DFT results

Task: estimate the DFT-r2SCAN result for orthorhombic MoW (space group No. 74).
Answer: colour CIELAB (L*) 80, colour CIELAB (a*) 0.00, colour CIELAB (b*) 1 and colour CIELAB (C*) 1

Task: estimate the DFT-r2SCAN result for cubic Al2RuTa3C (space group No. 227).
Answer: colour CIELAB (L*) 78, colour CIELAB (a*) -1, colour CIELAB (b*) 2 and colour CIELAB (C*) 2

Task: estimate the DFT-r2SCAN result for cubic Al3RuY (space group No. 221).
Answer: colour CIELAB (L*) 75, colour CIELAB (a*) -1, colour CIELAB (b*) 2 and colour CIELAB (C*) 2

Q: What does DFT-r2SCAN give for orthorhombic RhZrAs (space group No. 62)?
A: The colour CIELAB (L*) is 76, the colour CIELAB (a*) is 1, the colour CIELAB (b*) is 1 and the colour CIELAB (C*) is 1.

Q: What does DFT-r2SCAN give for monoclinic GaPt2Sc2 (space group No. 15)?
A: The colour CIELAB (L*) is 75, the colour CIELAB (a*) is 4, the colour CIELAB (b*) is 6 and the colour CIELAB (C*) is 7.

Q: What does DFT-r2SCAN give for ScPdSn2 (space group I4/mmm)?
A: The colour CIELAB (L*) is 84, the colour CIELAB (a*) is 3, the colour CIELAB (b*) is 4 and the colour CIELAB (C*) is 5.

Task: estimate the DFT-r2SCAN result for hexagonal In3PtCa3Si2 (space group No. 189).
Answer: colour CIELAB (L*) 79, colour CIELAB (a*) -1, colour CIELAB (b*) -2 and colour CIELAB (C*) 2

Q: What does DFT-r2SCAN give for orthorhombic RhMoP (space group No. 62)?
A: The colour CIELAB (L*) is 79, the colour CIELAB (a*) is -1, the colour CIELAB (b*) is 5 and the colour CIELAB (C*) is 5.

Q: What does DFT-r2SCAN give for orthorhombic AlIn3Sc2 (space group No. 65)?
A: The colour CIELAB (L*) is 81, the colour CIELAB (a*) is 0.00, the colour CIELAB (b*) is 1 and the colour CIELAB (C*) is 1.

Q: What does DFT-r2SCAN give for orthorhombic Pt6PdGe (space group No. 69)?
A: The colour CIELAB (L*) is 86, the colour CIELAB (a*) is 0.00, the colour CIELAB (b*) is 5 and the colour CIELAB (C*) is 5.

Q: What does DFT-r2SCAN give for hexagonal HgCaGe (space group No. 186)?
A: The colour CIELAB (L*) is 83, the colour CIELAB (a*) is -3, the colour CIELAB (b*) is -4 and the colour CIELAB (C*) is 5.

Q: What does DFT-r2SCAN give for tetragonal SnAl2Ga2 (space group No. 139)?
A: The colour CIELAB (L*) is 93, the colour CIELAB (a*) is -1, the colour CIELAB (b*) is 0.00 and the colour CIELAB (C*) is 1.

Task: estimate the r²SCAN+rVV10 result for BaAuBi (space group P63/mmc).
Answer: colour CIELAB (L*) 77, colour CIELAB (a*) -1, colour CIELAB (b*) 9 and colour CIELAB (C*) 9

Task: estimate the DFT-r2SCAN result for monoclinic Cu2Pd2Nb (space group No. 12).
Answer: colour CIELAB (L*) 78, colour CIELAB (a*) 3, colour CIELAB (b*) 0.00 and colour CIELAB (C*) 3

Q: What does DFT-r2SCAN give for trigonal Zn3Ir2MgGe2 (space group No. 156)?
A: The colour CIELAB (L*) is 74, the colour CIELAB (a*) is 2, the colour CIELAB (b*) is -3 and the colour CIELAB (C*) is 4.

Task: estimate the DFT-r2SCAN result for triclinic AlZnAu6Mg2 (space group No. 2).
Answer: colour CIELAB (L*) 88, colour CIELAB (a*) 0.00, colour CIELAB (b*) 5 and colour CIELAB (C*) 5

Q: What does DFT-r2SCAN give for tetragonal Cd4Ca5Sr (space group No. 123)?
A: The colour CIELAB (L*) is 79, the colour CIELAB (a*) is 3, the colour CIELAB (b*) is 4 and the colour CIELAB (C*) is 5.

Q: What does DFT-r2SCAN give for orthorhombic Ir3Sc2Si5 (space group No. 72)?
A: The colour CIELAB (L*) is 71, the colour CIELAB (a*) is 3, the colour CIELAB (b*) is -2 and the colour CIELAB (C*) is 3.

Task: estimate the DFT-r2SCAN result for monoclinic Pt8PdB5 (space group No. 12).
Answer: colour CIELAB (L*) 74, colour CIELAB (a*) 2, colour CIELAB (b*) 1 and colour CIELAB (C*) 2

Q: What does DFT-r2SCAN give for hexagonal PtSrAs (space group No. 187)?
A: The colour CIELAB (L*) is 76, the colour CIELAB (a*) is 1, the colour CIELAB (b*) is 20 and the colour CIELAB (C*) is 20.

Task: estimate the DFT-r2SCAN result for BaMg3Au (space group Pm-3m).
Answer: colour CIELAB (L*) 78, colour CIELAB (a*) 0.00, colour CIELAB (b*) -1 and colour CIELAB (C*) 1

Q: What does DFT-r2SCAN give for CrAl3 (space group Pm-3m)?
A: The colour CIELAB (L*) is 82, the colour CIELAB (a*) is -5, the colour CIELAB (b*) is 1 and the colour CIELAB (C*) is 5.

Q: What does DFT-r2SCAN give for tetragonal Hg2Sr3 (space group No. 127)?
A: The colour CIELAB (L*) is 87, the colour CIELAB (a*) is 2, the colour CIELAB (b*) is -5 and the colour CIELAB (C*) is 6.

Q: What does DFT-r2SCAN give for ZrIr7 (space group Fm-3m)?
A: The colour CIELAB (L*) is 86, the colour CIELAB (a*) is -2, the colour CIELAB (b*) is 6 and the colour CIELAB (C*) is 7.